Simulation summary

hexagonal Al₃C₃Sc [P6₃/mmc], zirconium at the scandium position; r2SCAN with HSE06 band edges; (+1/0) charge transition level above the VBM 0.73 eV; (+1/0) charge transition level below the CBM 0.01 eV
BaSO4 [Cmcm]; r2SCAN; calculated density 3.800 g/cm3; average nearest-neighbor distance 1.687 Å; a-axis lattice constant 7.614 Å; lattice parameter b 6.875 Å; cell length c 7.794 Å; ⟨d⟩ from the Ba site to its 8 NNs 2.779 Å; vs lab value: BaSO4 (barite, Pnma): density = 4.45 g/cm³
trigonal Br₆InKPb [P3̄1c]; r2SCAN+rVV10; mean atomic volume 35.4 Å³ per atom
orthorhombic Ni₄Si₄TiZr [Cmmm]; PBEsol; longitudinal acoustic velocity (polycrystalline average) 6.836 km/s; shear sound speed (polycrystalline) 3.592 km/s; Debye temperature (elastic) 507.9 K
monoclinic ordered Ta₀.₅Nb₀.₅O₂ [C2/m], (001)-oriented surface, O termination above Ta, from the bulk band edges; r2SCAN; surface electron affinity (EA) 5.13 eV
orthorhombic Ge₂Pt₃Rh [Pmc2₁]; r2SCAN; reflectivity at 450 nm 49 %; reflectivity at 550 nm 51 %; reflectivity at 633 nm 55 %; reflectivity at 650 nm 55 %
K2CeTe3O12 [R-3m]; r2SCAN; energy above the ground-state hull 41 meV atom⁻¹; cohesive energy (E_coh) 4.28 eV per atom; calculated density 4.51 g/cm3; formation energy per atom including spin-orbit coupling -1.682 eV per atom
RbCaErBr6 [P-31c]; r2SCAN+rVV10; E_f -2.17 eV per atom
Ba2IrO4 [P21/c]; r2SCAN shifted to the HSE06 gap; calculated offset of the absorption onset above the band gap 0.02 eV; energy at which direct absorption first reaches 10 per micrometre 2.89 eV; α at 589 nm (direct transitions only) 0.00 per μm; ideal solar cell efficiency for a 0.5 μm thick absorber with direct absorption only 14.7 %
TiTe [I41md]; SOGGA11; min. optical phonon freq. at Γ (imag. as negative) 108.3 1/cm
monoclinic AuBaNpO₆ [C2]; r2SCAN; r2SCAN band gap before spin-orbit correction 0.95 eV
CdGaAlSnAs4 [I-4], (102) surface; r2SCAN; surface energy 0.66 J/m2